Simulation summary

- AlF$_{6}$La (Fm$\bar{3}$m, No. 225), -2% uniaxial strain along [110]: HSE06+BSE (remark: doubtful) binding energy of the lowest direct exciton 2.868 eV, energy of the lowest bright exciton 6.560 eV, refractive index at 589 nm with excitons 1.419
- O$_{6}$SrTa$_{2}$ (C2/m, No. 12), +1.5% biaxial strain in the (100) plane, other dimensions held: HSE06+BSE binding energy of the lowest direct exciton 1.152 eV, energy of the lowest bright exciton 5.023 eV, refractive index at 589 nm with excitons 2.019